Simulation summary

With r2SCAN, we obtain for a (110)-oriented rock salt yttrium monosulfide surface (top layer a half-occupied layer of YS, then YS) a direction-averaged surface stress (tensile positive) of 1.2 N/m. Calculations on Ti3Pd3Pt2 in Pmmm with r2SCAN yield a V/N of 15.2 Å^3/atom.